DFT results

- Cd1 Se3 Zn2 (space group Cc, monoclinic), holes: r2SCAN+SOC S at carrier concentration 1e+18 cm⁻³ and T = 900 K 674 uV/K, S at carrier concentration 1e+19 cm⁻³ and T = 900 K 477 uV/K, S at carrier concentration 1e+20 cm⁻³ and T = 900 K 285 uV/K, S at carrier concentration 1e+21 cm⁻³ and T = 900 K 127 uV/K
- Hg1 Mg1 Sc2 (space group Fm-3m, cubic): DFT (r2SCAN) reflectivity (450 nm) 46 %, reflectivity (550 nm) 45 %, reflectivity (633 nm) 46 %, reflectivity (650 nm) 47 %
- H2 O5 Sr3 V2 (space group Immm, orthorhombic), calculated at 600 K: DFT (r2SCAN) lattice thermal conductivity along the a axis 3.5 W/mK, lattice thermal conductivity κ_l in the b direction 5.0 W/mK, lattice thermal conductivity κ_l in the c direction 3.1 W/mK
- Al2 In1 P3 (space group Cc, monoclinic), vacancy on the P sublattice, crystallographic site 4a located at 0.14, 0.09, 0.39: r2SCAN with HSE06 band edges E(3+/+) - E_VBM 0.18 eV, E_CBM - E(3+/+) 2.14 eV, E(+/0) - E_VBM 1.43 eV, donor ionization energy (+/0) 0.89 eV, acceptor ionization energy (0/-) 1.52 eV, E_CBM - E(0/-) 0.80 eV